Computed values

## α-Bi₂Mg₃ [P3̄m1, no. 164]
PET-OMat-S (machine-learned potential) results
unit cell volume (5 atoms): 143.3 Å³
volume per atom: 28.66 Å³

## CuSr [P6₃/mmc, no. 194]
PBEsol results
unit cell volume: 239.2 Å³
number of formula units Z: 4
volume per atom: 29.90 Å³

## NiRu₂W [I4/mmm, no. 139]
HISS results
remark: doubtful: it relaxed to a cell whose proportions differ from the given one's by over 8%
unit cell volume (8 atoms): 105.0 Å³

## P₂Se₆Zn₂ [P3̄1m, no. 162]
vdW-DF3-opt2 results
unit cell volume: 227.0 Å³
number of formula units Z: 1
volume per atom: 22.70 Å³

## IKO₁₆Sr₇TeV₄ [P1, no. 1]
HSEsol results
unit cell volume: 546.0 Å³
number of atoms in the cell: 30

## AlP [Pa3̄, no. 205]
PET-OMat-S (machine-learned potential) results
unit cell volume: 305.4 Å³
number of atoms in the cell: 16

## GaNi₂Zn [P4/mmm, no. 123]
SevenNet-l3i5 (machine-learned potential) results
remark: doubtful: it relaxed to a cell whose proportions differ from the given one's by over 8%
unit cell volume: 49.19 Å³
number of formula units Z: 1

## Cs2Sn2Br3Cl2I [Amm2]
r2SCAN results
unit cell volume (20 atoms): 794.0 Å³

## AgBaHfNaS₄ [I4̄, no. 82]
WC results
unit cell volume (16 atoms): 400.4 Å³

## MgHg2Se2Te [Imm2]
HSE06 results
unit cell volume (12 atoms): 366.0 Å³

## CrS [P6₃/mmc, no. 194]
r2SCAN results
remark: not the ground state
unit cell volume (Z = 2): 66.66 Å³

## Nb3C3Sb [P4/mmm]
r2SCAN results
unit cell volume: 102.3 Å³
number of atoms in the cell: 7
volume per atom: 14.61 Å³